1. CdIn2SiP4 [Pmn2_1]: DFT-HSE06 unit-cell volume (Z = 2) 375.0 Å³